First-principles data

crystal & symmetry & theory & result \\
\hline
BaSrAuZn & Amm2 & DFT (r2SCAN) & interband imaginary permittivity ε″ at 0.5 eV 63; interband imaginary permittivity ε″ at 0.75 eV 50; interband imaginary permittivity ε″ at 1 eV 33; interband imaginary permittivity ε″ at 1.25 eV 22; interband imaginary permittivity ε″ at 1.5 eV 15; interband imaginary permittivity ε″ at 2 eV 8.0 \\
Nb$_{2}$MoCu & P4/mmm, no. 123 & DFT (r2SCAN) & interband imaginary permittivity ε″ at 0.5 eV 60; interband imaginary permittivity ε″ at 0.75 eV 59; interband imaginary permittivity ε″ at 1 eV 45; interband imaginary permittivity ε″ at 1.25 eV 31; interband imaginary permittivity ε″ at 1.5 eV 37; interband imaginary permittivity ε″ at 2 eV 25 \\
SrMgCu & P$\bar{6}$2m, no. 189 & DFT (r2SCAN) & interband imaginary permittivity ε″ at 3 eV 5.9; interband imaginary permittivity ε″ at 5 eV 2.1 \\
Heusler Cu$_{2}$TiIn & Fm$\bar{3}$m, no. 225 & DFT (r2SCAN) & interband imaginary permittivity ε″ at 0.5 eV 7.2; interband imaginary permittivity ε″ at 0.75 eV 16; interband imaginary permittivity ε″ at 1 eV 19; interband imaginary permittivity ε″ at 1.25 eV 19; interband imaginary permittivity ε″ at 1.5 eV 20; interband imaginary permittivity ε″ at 2 eV 11 \\
LaRhCuGa$_{2}$ & I$\bar{4}$m2, no. 119 & DFT (r2SCAN) & interband imaginary permittivity ε″ at 0.5 eV 104; interband imaginary permittivity ε″ at 0.75 eV 67; interband imaginary permittivity ε″ at 1 eV 29; interband imaginary permittivity ε″ at 1.25 eV 16; interband imaginary permittivity ε″ at 1.5 eV 11; interband imaginary permittivity ε″ at 2 eV 12 \\
ScTa4B6 & Cmmm & DFT (r2SCAN) & interband imaginary permittivity ε″ at 0.5 eV 45; interband imaginary permittivity ε″ at 0.75 eV 35; interband imaginary permittivity ε″ at 1 eV 32; interband imaginary permittivity ε″ at 1.25 eV 30; interband imaginary permittivity ε″ at 1.5 eV 25; interband imaginary permittivity ε″ at 2 eV 18 \\
MoPd$_{2}$Au & R3m, no. 160 & DFT (r2SCAN) & interband imaginary permittivity ε″ at 0.5 eV 69; interband imaginary permittivity ε″ at 0.75 eV 65; interband imaginary permittivity ε″ at 1 eV 52; interband imaginary permittivity ε″ at 1.25 eV 37; interband imaginary permittivity ε″ at 1.5 eV 24; interband imaginary permittivity ε″ at 2 eV 20 \\
MgAg$_{3}$Zn$_{8}$ & P3m1, no. 156 & DFT (r2SCAN) & interband imaginary permittivity ε″ at 0.5 eV 60; interband imaginary permittivity ε″ at 0.75 eV 46; interband imaginary permittivity ε″ at 1 eV 46; interband imaginary permittivity ε″ at 1.25 eV 39; interband imaginary permittivity ε″ at 1.5 eV 42; interband imaginary permittivity ε″ at 2 eV 32 \\
TiSb & P6$_{3}$/mmc, no. 194 & DFT (r2SCAN) & interband imaginary permittivity ε″ at 0.5 eV 54; interband imaginary permittivity ε″ at 0.75 eV 48; interband imaginary permittivity ε″ at 1 eV 36; interband imaginary permittivity ε″ at 1.25 eV 20; interband imaginary permittivity ε″ at 1.5 eV 15; interband imaginary permittivity ε″ at 2 eV 16 \\
Sr$_{6}$Sn$_{2}$ON & Fm$\bar{3}$m, no. 225 & r2SCAN+rVV10 & interband imaginary permittivity ε″ at 3 eV 8.0; interband imaginary permittivity ε″ at 5 eV 5.5 \\
La4BiTe7 & P-4m2 & r2SCAN+rVV10 & interband imaginary permittivity ε″ at 3 eV 9.9; interband imaginary permittivity ε″ at 5 eV 11 \\
La$_{3}$ZnGa$_{2}$ & P$\bar{3}$m1, no. 164 & DFT (r2SCAN) & interband imaginary permittivity ε″ at 3 eV 10; interband imaginary permittivity ε″ at 5 eV 7.1 \\
LaAu3 & Fm-3m & DFT (r2SCAN) & interband imaginary permittivity ε″ at 3 eV 4.7; interband imaginary permittivity ε″ at 5 eV 7.1 \\
Ta$_{5}$Al$_{4}$ & P6$_{3}$/mcm, no. 193 & DFT (r2SCAN) & interband imaginary permittivity ε″ at 3 eV 17; interband imaginary permittivity ε″ at 5 eV 10 \\
Sc$_{5}$Ga$_{5}$Al$_{2}$ & C2/m, no. 12 & DFT (r2SCAN) & interband imaginary permittivity ε″ at 3 eV 15; interband imaginary permittivity ε″ at 5 eV 11 \\
YRu$_{2}$Ge$_{3}$ & Cmcm, no. 63 & DFT (r2SCAN) & interband imaginary permittivity ε″ at 3 eV 15; interband imaginary permittivity ε″ at 5 eV 11 \\